SnMg₂S₂Te [P3m1, #156] / DFT-LDA / computed smallest direct gap 1.301 eV
Ga₈P₅Sb₃ [Pm, #6] / ωB97X / computed smallest direct gap 4.698 eV
AlGaIn₂O₆ [P-6m2, #187] / SCAN / computed smallest direct gap 2.698 eV
GaInSc₂N₄ [Pm, #6] / PBE0 / computed smallest direct gap 3.456 eV
PbCd4Se5 [Imm2] / HSE06 hybrid DFT / computed smallest direct gap 2.211 eV
Be₄KAs₃ [P4/mmm, #123] / PBEsol0 / computed smallest direct gap 2.198 eV
In₅As₄Sb [I-4, #82] / HSE06 hybrid DFT / computed smallest direct gap 0.307 eV
Al₃GaAs₂PSb [Pm, #6], (001) in-plane biaxial strain of +1%, no out-of-plane cell relaxation / M11 / computed smallest direct gap 4.926 eV